Simulation summary

Within PBE, fluorite-type PtAl2 is found to have a unit cell volume of 210.0 Å³ and a number of atoms in the cell of 12.
Within MACE-MPA-0 (machine-learned potential), RbPbBr3 (#62) is found to have a conventional cell volume (Z = 4) of 772.0 Å³.
Within r2SCAN, PbCu2SiS4 (P3221) is found to have a unit cell volume (24 atoms) of 479.5 Å³.
Within optB88-vdW, magnetite (Fe3O4) (Fd-3m) is found to have a unit cell volume of 583.5 Å³, a number of formula units Z of 8 and a volume per atom of 10.42 Å³.
Within optPBE-vdW, ScPdCuNi3 (R3m) is found to have a unit cell volume (hexagonal axes, 18 atoms) of 239.6 Å³ and a volume per atom of 13.31 Å³.
Rb3Mo2O6F3 (#8) was studied in r2SCAN, where its volume of the conventional unit cell (Z = 2) equals 465.6 Å³ and its volume per atom equals 16.63 Å³.
rhombohedral PbZrO3 (#160) was studied in r2SCAN, where its unit cell volume (hexagonal axes) equals 221.1 Å³, its number of atoms in the cell equals 15 and its volume per atom equals 14.74 Å³.
Pd6Pt2Al (#136) was studied in r2SCAN, where its unit cell volume equals 266.2 Å³ and its number of formula units Z equals 2.
Within r2SCAN, Ba2SrIrO6 (R-3) is found to have a volume of the unit cell (hexagonal axes) of 470.7 Å³, a number of formula units Z of 3 and a volume per atom of 15.69 Å³.
Within LDA, AlB2-type LuB2 (#191) is found to have a conventional cell volume of 31.78 Å³ and a number of atoms in the cell of 3.
Within HSE06, InGaAl2O6 (C2/c) is found to have a cell volume of 464.0 Å³ and a number of formula units Z of 4.
BeZnS2 (#156) was studied in PET-OMAD-S (machine-learned potential), where its unit-cell volume equals 66.75 Å³ and its number of atoms in the cell equals 4.
Within PBEsol, Fe5Ir (#65) is found to have a unit cell volume of 141.1 Å³ and a number of formula units Z of 2.
Within LAK, scheelite-type SrMoO4 (I41/a) is found to have a unit-cell volume of 356.6 Å³ and a number of formula units Z of 4.
In2AlGaPAs3 (#160) was studied in MACE-MPA-0 (machine-learned potential), where its volume of the unit cell (hexagonal axes, 24 atoms) equals 617.2 Å³.
Within r²SCAN+rVV10, Sr6As3O2 (#139) is found to have a conventional cell volume (22 atoms) of 588.3 Å³.
Within PET-OMAD-S (machine-learned potential), SnZnSe2 (#8) is found to have a cell volume (Z = 4) of 431.3 Å³.
Within MACE-MPA-0 (machine-learned potential), Zr4N2O5 (#108) is found to have a unit cell volume of 1086 Å³ and a number of formula units Z of 8.
Within PBEsol, PtTe5 (Cmmm) is found to have a conventional cell volume (12 atoms) of 343.8 Å³ and a volume per atom of 28.65 Å³.
C17H17ClO4 (#2) was studied in r²SCAN+rVV10, where its volume of the conventional unit cell (78 atoms) equals 719.2 Å³ and its volume per atom equals 9.220 Å³.
Within r2SCAN, V3Zn2 (#139) is found to have a unit cell volume of 140.3 Å³, a number of atoms in the cell of 10 and a volume per atom of 14.03 Å³.
Cr3Au5 (#65) was studied in r2SCAN (remark: not the ground state), where its unit cell volume (Z = 2) equals 272.9 Å³.
NaLi3Sr2S4 (Cm) was studied in PBEsol, where its unit cell volume equals 420.9 Å³ and its number of formula units Z equals 2.
TaPtSi (#189) was studied in r2SCAN, where its unit cell volume (9 atoms) equals 136.2 Å³.